Calculated properties

[PBEsol] cubic PbHfO3 (space group Pm-3m): cell volume V = 69.81 Å³, number of atoms in the cell = 5
[HSE06] Nb₃MoCo₃ intermetallic (space group P6mm, no. 183): cell volume V = 97.48 Å³, number of formula units Z = 1
[r²SCAN] Zr₄Co₂In₄Sn intermetallic (space group P2/m, no. 10): cell volume V = 223.5 Å³, number of formula units Z = 1
[MACE-MPA-0+D3(BJ) (machine-learned potential)] cadmium magnesium telluride CdMgTe₂ (space group P3m1, no. 156): cell volume V = 136.9 Å³, number of formula units Z = 1
[r2SCAN-L] TiCu2Al (space group Fm-3m): cell volume V = 215.3 Å³, number of formula units Z = 4, volume per atom = 13.46 Å³
[LDA] Al₃Ga₃PSb₅ (space group P3m1, no. 156): cell volume V (12 atoms) = 323.0 Å³
[PBE+D4] spinel Al₅CuS₈: cell volume V (Z = 4) = 971.4 Å³
[r²SCAN] potassium sodium arsenide KNa₅As₂ (space group Immm, no. 71): cell volume V (16 atoms) = 495.2 Å³
[revPBE] magnesium manganese telluride MgMnTe₂ (space group P4̄m2, no. 115) (remark: not the ground state): cell volume V = 138.1 Å³, number of formula units Z = 1, volume per atom = 34.52 Å³
[PBEsol] β-GaLiO₂: cell volume V (Z = 4) = 172.3 Å³
[PBE] cobalt zirconium silicide Co₂ZrSi₂ (space group Fmmm, no. 69): cell volume V (Z = 4) = 270.8 Å³
[PBE] La8Ir3Si3 (space group R3): cell volume V (hexagonal axes) = 1150 Å³, number of formula units Z = 3, volume per atom = 27.38 Å³
[PBE+D3(BJ)] AlB₃N₄ (space group Pmm2, no. 25): cell volume V (8 atoms) = 82.48 Å³
[RPBE] L12 AuPd₃ (space group Pm3̄m, no. 221): cell volume V (4 atoms) = 65.89 Å³
[r²SCAN] K4MgAl2SiO8 (space group P-4): cell volume V = 233.1 Å³, number of atoms in the cell = 16
[PBEsol] V₄Cr₃Fe intermetallic (space group C2, no. 5): cell volume V (16 atoms) = 188.1 Å³
[r2SCAN+U] magnesium indium tungsten oxide Mg₂InWO₆ (space group P1, no. 1): cell volume V (Z = 1) = 111.7 Å³
[r²SCAN] LiAu₂PbSn₂ intermetallic (space group R3m, no. 160): cell volume V (hexagonal axes, 18 atoms) = 433.4 Å³
[PBE] GeO₂ (space group P6₃/mmc, no. 194): cell volume V = 256.6 Å³, number of formula units Z = 4
[PET-MAD-S 1.6+D3(BJ) (machine-learned potential)] zinc aluminum bismuth telluride ZnAlBiTe (space group Cm, no. 8): cell volume V (8 atoms) = 240.8 Å³
[LDA] Li4SrAs2 (space group R-3m): cell volume V (hexagonal axes, 21 atoms) = 381.6 Å³
[PBE+D3] pyrite FeS2 (space group Pa-3): cell volume V (12 atoms) = 152.9 Å³, volume per atom = 12.74 Å³
[PBEsol] silver tin gallium fluoride AgSnGaF₆ (space group P312, no. 149): cell volume V = 135.9 Å³, number of formula units Z = 1
[r2SCAN+rVV10] ZnLaAsTe (space group R3m, no. 160): cell volume V (hexagonal axes, 12 atoms) = 353.0 Å³, volume per atom = 29.42 Å³